| Crystal | Symmetry | Method | Result |
|---|---|---|---|
| CdO | Pm-3n | r2SCAN | volume of the unit cell (Z = 6) 243.5 Å³; volume per atom 20.29 Å³ |
| Mg3LiHg2 | P4/mmm | OFR2 | volume of the unit cell (6 atoms) 117.8 Å³; volume per atom 19.63 Å³ |
| Na4SeS5 | Cm | r2SCAN+rVV10 | volume of the unit cell 420.8 Å³; number of formula units Z 2 |
| Ga5P3Sb2 | Imm2 | r2SCAN | volume of the unit cell 467.2 Å³; number of atoms in the cell 20 |
| GeSi7 | Pmn21 | HSE06 | volume of the unit cell 326.7 Å³; number of formula units Z 2; volume per atom 20.42 Å³ |
| Ca3RuInP4 | C2/m | r2SCAN | volume of the unit cell 1595 Å³; number of formula units Z 8 |
| MgHgTe2 | Aem2 | r2SCAN | volume of the unit cell 1107 Å³; number of formula units Z 8 |
| Ti3SnN | Pm-3m | r2SCAN | volume of the unit cell (5 atoms) 74.40 Å³; volume per atom 14.88 Å³ |
| Ba3Te | C2/m | HSE06 | volume of the unit cell 472.6 Å³; number of formula units Z 2; volume per atom 59.07 Å³ |
| Mn5OF11 | P1 | r2SCAN+U | volume of the unit cell (Z = 1) 227.6 Å³; volume per atom 13.39 Å³ |
| AgPdZn2 | P4/mmm | r2SCAN | volume of the unit cell 58.64 Å³; number of atoms in the cell 4 |
| Ba2GdNbO6 | I4/m | PBE | volume of the unit cell (Z = 2) 312.4 Å³ |